Simulation summary

ordered CaSe0.2S0.8 (C2/m), electrons as charge carriers
functional: HSE06 + spin-orbit coupling
peak τ-scaled power factor σS²/τ at 300 K: 10 ×10¹⁰ W/(m K² s)
peak τ-scaled power factor σS²/τ at 600 K: 30 ×10¹⁰ W/(m K² s)
peak τ-scaled power factor σS²/τ at 900 K: 54 ×10¹⁰ W/(m K² s)

beta-Na2S2 (P63/mmc), electrons
functional: r2SCAN + spin-orbit coupling
peak τ-scaled power factor σS²/τ at 300 K: 3.2 ×10¹⁰ W/(m K² s)

YAlTiO5 (Pbam), hole-type charge carriers
functional: r2SCAN + spin-orbit coupling
remark: The holes are so heavy that they may hop rather than move in bands, which the calculation assumes
peak τ-scaled power factor σS²/τ at 300 K: 8.9 ×10¹⁰ W/(m K² s)
peak τ-scaled power factor σS²/τ at 600 K: 10 ×10¹⁰ W/(m K² s)
peak τ-scaled power factor σS²/τ at 900 K: 12 ×10¹⁰ W/(m K² s)

AlTaO4 (C2/m), hole-type charge carriers
functional: HSE06 + spin-orbit coupling
peak τ-scaled power factor σS²/τ at 300 K: 13 ×10¹⁰ W/(m K² s)
peak τ-scaled power factor σS²/τ at 600 K: 25 ×10¹⁰ W/(m K² s)
peak τ-scaled power factor σS²/τ at 900 K: 30 ×10¹⁰ W/(m K² s)

brannerite-type MgV2O6 (C2/m), hole-type charge carriers
functional: HSE06 + spin-orbit coupling
peak τ-scaled power factor σS²/τ at 300 K: 24 ×10¹⁰ W/(m K² s)
peak τ-scaled power factor σS²/τ at 600 K: 45 ×10¹⁰ W/(m K² s)
peak τ-scaled power factor σS²/τ at 900 K: 53 ×10¹⁰ W/(m K² s)

SrGe2O5 (C2/c), hole-type charge carriers
functional: HSE06 + spin-orbit coupling
peak τ-scaled power factor σS²/τ at 300 K: 15 ×10¹⁰ W/(m K² s)
peak τ-scaled power factor σS²/τ at 600 K: 22 ×10¹⁰ W/(m K² s)
peak τ-scaled power factor σS²/τ at 900 K: 24 ×10¹⁰ W/(m K² s)

CaLa2PdO6 (P21/c), hole-type charge carriers
functional: HSE06 + spin-orbit coupling
peak τ-scaled power factor σS²/τ at 300 K: 12 ×10¹⁰ W/(m K² s)
peak τ-scaled power factor σS²/τ at 600 K: 16 ×10¹⁰ W/(m K² s)
peak τ-scaled power factor σS²/τ at 900 K: 16 ×10¹⁰ W/(m K² s)

Y3Cu3Sb4 (I-43d), electrons as charge carriers
functional: HSE06 + spin-orbit coupling
peak relaxation-time-normalized power factor at 600 K with S at least 100 μV K⁻¹ in absolute value: 10 ×10¹⁰ W/(m K² s)
peak relaxation-time-normalized power factor at 900 K with S at least 100 μV K⁻¹ in absolute value: 18 ×10¹⁰ W/(m K² s)

Ca4LaO(BO3)3 (Cm), electrons as charge carriers
functional: r2SCAN + spin-orbit coupling
peak τ-scaled power factor σS²/τ at 300 K: 7.6 ×10¹⁰ W/(m K² s)
peak τ-scaled power factor σS²/τ at 600 K: 14 ×10¹⁰ W/(m K² s)
peak τ-scaled power factor σS²/τ at 900 K: 17 ×10¹⁰ W/(m K² s)

AgZnVO4 (I-4), electrons as charge carriers
functional: HSE06 + spin-orbit coupling
peak τ-scaled power factor σS²/τ at 300 K: 5.5 ×10¹⁰ W/(m K² s)
peak τ-scaled power factor σS²/τ at 600 K: 18 ×10¹⁰ W/(m K² s)
peak τ-scaled power factor σS²/τ at 900 K: 29 ×10¹⁰ W/(m K² s)

ZnGa2S4 (P-42m), electrons as charge carriers
functional: HSE06 + spin-orbit coupling
peak τ-scaled power factor σS²/τ at 300 K: 3.9 ×10¹⁰ W/(m K² s)
peak τ-scaled power factor σS²/τ at 600 K: 15 ×10¹⁰ W/(m K² s)
peak τ-scaled power factor σS²/τ at 900 K: 32 ×10¹⁰ W/(m K² s)

SrGeOSe2 (P212121), hole-type charge carriers
functional: HSE06 + spin-orbit coupling
peak τ-scaled power factor σS²/τ at 300 K: 3.4 ×10¹⁰ W/(m K² s)
peak τ-scaled power factor σS²/τ at 600 K: 7.0 ×10¹⁰ W/(m K² s)
peak τ-scaled power factor σS²/τ at 900 K: 11 ×10¹⁰ W/(m K² s)